Calculated properties

r²SCAN gives a-Mo-B-N-W (40 at.% B, 10 at.% N and 6 at.% W, balance Mo) (remark: a learned potential made the glass) a DOS at E_F of 0.42 per eV per atom and a bare band specific-heat coefficient γ_b of 1.19 ×10⁻⁴ k_B/K per atom.
r2SCAN, harmonic gives tetragonal AlCuGeSiP4 (#82) an ω_upper/ω_lower of the lowest phonon gap (r2SCAN, 1 if none) of 1.08, a r2SCAN-calculated energy of zero-point motion of 53.1 meV per atom and a vibrational contribution to the entropy at 298 K using the r²SCAN functional of 180.8 J/(mol K).
r²SCAN gives hexagonal CuMg4La (#189) a convex hull distance ΔE_hull of 11 meV per atom, an atomization energy per atom of 2.57 eV per atom, a density of states at the Fermi energy of 0.64 per eV per atom, a bare Sommerfeld coefficient of 9.00 mJ/(mol K²) and a ρ_calc of 3.57 g/cm^3.
r²SCAN gives tetragonal AuNi2Mo (#123) a convex hull distance ΔE_hull of 95 meV per atom, an atomization energy per atom of 4.53 eV per atom, a density of states at the Fermi energy of 0.63 per eV per atom, a bare Sommerfeld coefficient of 5.88 mJ/(mol K²), a ρ_calc of 12.67 g/cm^3 and a ΔH_f (incl. SOC) of 0.047 eV per atom.
r²SCAN predicts that tetragonal Zn3PdSr2Ge4 (#115) has a convex hull distance ΔE_hull of 35 meV per atom, an atomization energy per atom of 3.23 eV per atom, a density of states at the Fermi energy of 0.32 per eV per atom, a bare Sommerfeld coefficient of 7.5 mJ/(mol K²) and a ρ_calc of 6.34 g/cm^3.
r²SCAN gives tetragonal SnPt9Ti2 (#123) a convex hull distance ΔE_hull of 0.0 meV per atom, an atomization energy per atom of 6.07 eV per atom, a density of states at the Fermi energy of 0.27 per eV per atom, a bare Sommerfeld coefficient of 7.6 mJ/(mol K²), a ρ_calc of 17.6 g/cm^3 and a ΔH_f (incl. SOC) of -0.726 eV per atom.
r2SCAN+rVV10 predicts that orthorhombic BiCa3Te (#64) has a vibrational entropy at 50 K of 32.0 J/(mol K), a vibrational entropy at 100 K of 85.0 J/(mol K), a vibrational entropy at 200 K of 159.5 J/(mol K), a vibrational entropy at 298 K of 206.5 J/(mol K), a vibrational entropy at 600 K of 292.5 J/(mol K) and a vibrational entropy at 1000 K of 355.5 J/(mol K).
PBEsol+DMFT gives a (001) film of HfCrP (about 8 Å thick) an electronic specific heat coefficient of 7.038 mJ/(mol K²).